DFT results

Q: What does r2SCAN meta-GGA give for a neutral N vacancy in InGaNAs in Pmm2 (32-atom cell)?
A: The avg. 1NN radial relaxation around the defect (+ outward, − inward) is -0.199 Å and the maximum host-atom displacement Δr_max is 0.804 Å.

Task: estimate the r2SCAN meta-GGA result for neutral germanium on the nickel site (Ge_Ni) in hexagonal Y₂NiGe₃ in P6/mmm (simulation box of 24 atoms).
Answer: avg. 1NN radial relaxation around the defect (+ outward, − inward) 0.172 Å and maximum host-atom displacement Δr_max 0.172 Å

Q: What does r2SCAN meta-GGA give for a neutral zinc vacancy (V_Zn) (site 1 of 2) in tetragonal Zn₃Al in I4/mmm (simulation box of 32 atoms)?
A: The avg. 1NN radial relaxation around the defect (+ outward, − inward) is -0.044 Å and the maximum host-atom displacement Δr_max is 0.054 Å.

Task: estimate the HSE06 hybrid DFT result for a neutral carbon vacancy (V_C) (next to 2 Si and 2 Ti) in orthorhombic TiSi₄C₅ in Imm2 (simulation box of 50 atoms).
Answer: avg. 1NN radial relaxation around the defect (+ outward, − inward) -0.131 Å and maximum host-atom displacement Δr_max 0.272 Å